Simulation summary

* melt-quenched amorphous indium zinc tin oxide (Zn/(In+Zn+Sn) = 0.18, Sn/(In+Zn+Sn) = 0.15): r2SCAN with HSE06's shift (remark: a learned potential made the glass) n at 633 nm 2.124
* Sr<sub>2</sub>GaNbO<sub>6</sub> (I4/m), Sr-site La (La<sub>Sr</sub>): DFT-HSE06 (remark: further charges may be stable) E(+/0) - E<sub>VBM</sub> 4.35 eV, donor ionization energy (+/0) 0.60 eV
* Ba<sub>5</sub>SrO<sub>6</sub> (C2/m): DFT-r2SCAN slope of ω(P) for the highest-energy phonon 5.7 cm-1/GPa, Gruneisen parameter of the highest phonon mode 1.11, minimum Grüneisen coefficient of vibrational modes with wavenumbers of at least 50 cm-1 0.87, K<sub>0</sub> 78 GPa
* Ni2FeSbO6 (R3): r2SCAN+U magnetization M 0.00 μB per atom